{"formula": "tetragonal Al2Ir2Fe2CrTi", "sg": "P-4m2", "xc": "GGA-PBEsol", "remark": "not the ground state", "net magnetisation [μB per formula unit]": 2.03}
{"formula": "RhMn", "sg": "Pm-3m", "xc": "WC", "remark": "other calculations of this phase find no net moment", "magnetic moment per formula unit [μB]": 4.07}
{"formula": "rhombohedral GaInO2", "sg": "R32", "xc": "r²SCAN", "total spin moment [μB per formula unit]": 0.00}
{"formula": "monoclinic WAs2O7", "sg": "P21/c", "xc": "r²SCAN", "net magnetisation [μB per formula unit]": 0.00}
{"formula": "Lu2FeCoC2", "sg": "Pmmm", "xc": "r²SCAN", "remark": "other calculations of this phase find no net moment", "total spin moment [μB per formula unit]": 2.27}
{"formula": "Mn5P2Se2", "sg": "P63mc", "xc": "r²SCAN+rVV10", "magnetic moment [μB/formula unit]": 0.00}
{"formula": "antiperovskite InY3C", "xc": "r²SCAN", "total magnetic moment [μB/formula unit]": 0.00}
{"formula": "orthorhombic CrAsO4", "sg": "Cmcm", "xc": "LDA", "remark": "not the ground state", "net magnetic moment [μB/formula unit]": 3.00}